First-principles data

rutile-structured MgF2(100)–Re(0001) interface by r2SCAN+rVV10 (remark: this method failed a lab check: a work of adhesion's change between two substrates) -> ideal work of separation (W_sep) 0.48 J/m², Wad (capped at 2γ_metal) 0.48 J/m², wetting angle θ 148 degrees
AuZn(110)/AgInTe2(110) junction by r2SCAN+rVV10 (remark: this method failed a lab check: work of separation) -> separation work 1.06 J/m²
KYS2(10-14)/SrTiO3(110) junction by r2SCAN+rVV10 -> separation work 0.753 J/m², shortest interfacial contact distance 2.25 Å, interfacial dipole -0.0901 eV
RbF(100)/monoclinic HfO2(111) junction by r2SCAN+rVV10 -> separation work 0.614 J/m², shortest interfacial contact distance 2.02 Å, interfacial dipole -2.82 eV